Simulation summary

Pt4Co3WMo (space group Cm)
functional: PBEsol+SOC
theoretical band gap: 0.00 eV

AlLiSiS4 (space group I-4)
functional: HSE06
density: 2.119 g/cm³
mean distance to the nearest neighbour: 2.191 Å
lattice constant a: 5.688 Å
lattice constant c: 9.213 Å
mean distance from the Li site to its 4 nearest neighbours: 2.454 Å

Sn2SbAs (space group R3m)
functional: r²SCAN+rVV10
mean Bader charge (Sn): 0.54 e
mean Bader charge (Sb): -0.36 e
mean Bader charge (As): -0.72 e

CdAg2GeTe3Se (space group Cm)
functional: r²SCAN+SOC
remark: The undoped crystal's own electrons and holes change the coefficient by 10 μV/K or more up to 10¹⁸ per cm³ at 300 K, up to 10¹⁹ at 600 K and up to 10²⁰ at 900 K, and the second set's often at heavier doping and lower temperature too. Those values, of which some even have their sign reversed, hang on the gap, and on giving electrons and holes the same relaxation time. r2SCAN usually makes a gap too narrow. HSE06 gives these bands a gap of 0.50 eV
undoped Seebeck coefficient (best conducting, 300 K): -47 μV/K
undoped Seebeck coefficient (best conducting, 600 K): -38 μV/K
undoped Seebeck coefficient (best conducting, 900 K): -18 μV/K
undoped Seebeck coefficient (second, 300 K): -238 μV/K
undoped Seebeck coefficient (second, 600 K): -134 μV/K
undoped Seebeck coefficient (second, 900 K): -167 μV/K

Pb2MoP3O11 (space group P2_1/c)
functional: r²SCAN+U
energy above hull: 0.0 meV/atom
density: 5.61 g/cm³
formation energy with spin-orbit coupling: -2.245 eV/atom

AlRh2Sc3(110) slab (space group P4/mmm), 4.6 Å film
functional: HISS
work function: 3.70 eV

Ti2TaMoCo8 (space group Pmm2), V substituting for Ti (next to 12 Co, 2 Ta and 2 Ti), 1 in 4
functional: r²SCAN+rVV10
remark: doubtful: it includes the strain energy of another functional's geometry
substitution energy: 0.66 eV

CuInZrS3 (space group Cmcm), electrons
functional: r²SCAN+SOC
remark: The undoped crystal's own electrons and holes change the coefficient by 10 μV/K or more up to 10¹⁸ per cm³ at 600 K and up to 10¹⁹ at 900 K, and the second set's often at heavier doping and lower temperature too. Those values hang on the gap, and on giving electrons and holes the same relaxation time. r2SCAN usually makes a gap too narrow. HSE06 gives these bands a gap of 1.14 eV
Seebeck coefficient at 600 K (doping 1e+18 per cm³): -635 μV/K
Seebeck coefficient at 600 K (doping 1e+19 per cm³): -472 μV/K
Seebeck coefficient at 600 K (doping 1e+20 per cm³): -278 μV/K
Seebeck coefficient at 600 K (doping 1e+21 per cm³): -97 μV/K

Ni2BaP3 (space group Cmcm)
functional: r2SCAN
field gradient Vzz (Ba): -4.06 ×10²¹ V/m²
field gradient's asymmetry (Ba): 0.20
quadrupole coupling size (Ba): 23.2 MHz
highest NQR line (Ba): 11.7 MHz
field gradient Vzz (Ni): 5.76 ×10²¹ V/m²
field gradient's asymmetry (Ni): 0.52

Ga6ZnRh5 (space group Immm)
functional: r2SCAN
energy of formation: -0.58 eV per atom

RbGeBr2F (space group P2_1/m)
functional: HSE06
theoretical least direct gap: 4.49 eV
theoretical band gap with spin-orbit coupling: 4.39 eV

ZnCoTa (space group Cmcm)
functional: r2SCAN
resistivity times mean free path along worst axis: 14.0 ×10⁻¹⁶ Ω m²

Nb2LaO6 (space group C2/m)
functional: r2SCAN
density of states within about 0.2 eV of the Fermi level: 0.089 states/eV per atom

SnIrHf (space group P-62m)
functional: r2SCAN
states at Fermi level with spin-orbit coupling: 0.18 per eV per atom

AlCsTe2 (space group C2/c), Mg_Al center
functional: the study of a defect (r²SCAN+rVV10, against HSE06's band edges, with one trapped carrier's self-interaction removed)
defect's formation energy in mid-gap, under the growth that favours it: -0.06 eV

NbGaF6 (space group Fm-3m)
functional: r2SCAN
lowest optical phonon at the zone centre (negative if imaginary): -27.85 cm⁻¹

enargite (Cu3AsS4)
functional: r²SCAN+SOC
remark: The undoped crystal's own electrons and holes change the coefficient by 10 μV/K or more up to 10¹⁸ per cm³ at 300 K, up to 10²⁰ at 600 K and up to 10²⁰ at 900 K, and the second set's often at heavier doping and lower temperature too. Those values, of which some even have their sign reversed, hang on the gap, and on giving electrons and holes the same relaxation time. r2SCAN usually makes a gap too narrow. HSE06 gives these bands a gap of 0.94 eV
undoped Seebeck coefficient (a, 300 K): -207 μV/K
undoped Seebeck coefficient (a, 600 K): -156 μV/K
undoped Seebeck coefficient (a, 900 K): -118 μV/K
undoped Seebeck coefficient (b, 300 K): -243 μV/K
undoped Seebeck coefficient (b, 600 K): -50 μV/K
undoped Seebeck coefficient (b, 900 K): 49 μV/K

YPd15Sb4 (space group P4/mmm)
functional: r2SCAN
interband ε2 (0.5 eV): 72
interband ε2 (0.75 eV): 44
interband ε2 (1 eV): 31
interband ε2 (1.25 eV): 23
interband ε2 (1.5 eV): 30
interband ε2 (2 eV): 29

Cu2P8Se3Br2 (space group Pbcm)
functional: r²SCAN+rVV10
energy above hull: 0.0 meV/atom
cohesive energy: 3.38 eV/atom
density: 3.55 g/cm³

MgRuO4F (space group C2/m)
functional: AM05
net moment: 0.14 μB per atom

Ga3Cd (space group Cmmm), +1% uniaxial strain along [010]
functional: BEEF-vdW
remark: doubtful
mean Fermi velocity: 11.03 10⁵ m/s
energy relative to the unstrained cell: 0.241 meV/atom

PtZnMgO4 (space group Imma), p-type conduction
functional: HSE06+SOC
Seebeck coefficient at 600 K (doping 1e+18 per cm³): 669 μV/K
Seebeck coefficient at 600 K (doping 1e+19 per cm³): 471 μV/K
Seebeck coefficient at 600 K (doping 1e+20 per cm³): 276 μV/K
Seebeck coefficient at 600 K (doping 1e+21 per cm³): 109 μV/K

double perovskite RuGdBa2O6
functional: r2SCAN
theoretical least direct gap: 1.06 eV

SnRhBa4 (space group C2/c)
functional: r2SCAN
field gradient Vzz (Rh): -7.66 ×10²¹ V/m²
field gradient's asymmetry (Rh): 0.02
field gradient Vzz (Sn): 10.7 ×10²¹ V/m²
field gradient's asymmetry (Sn): 0.34